{"formula": "manganese aluminum tantalum oxide Mn2AlTaO6", "sg": "Fm-3m", "xc": "GGA-PBEsol", "remark": "not the ground state", "volume of the unit cell (Z = 4) [Å³]": 435.7, "volume per atom [Å³]": 10.89}